DFT results

P-43m Cu3NbSe4(100) on F-43m ZnS(100), fit 2 was studied in r2SCAN+rVV10, where its minimum atom–atom distance between film and substrate equals 2.28 angstrom. Within r2SCAN+rVV10, a film of hexagonal HfB2(0001) on orthorhombic Bi2TeO5(100) is found to have a minimum atom–atom distance between film and substrate of 2.04 angstrom and a potential step due to the interface dipole of 0.0616 eV.